Calculated properties

ordered Mg0.25Cd0.5Zn0.25Te (P3m1) by SevenNet-l3i5 (machine-learned potential) => volume of the conventional unit cell (8 atoms) 274.3 Å³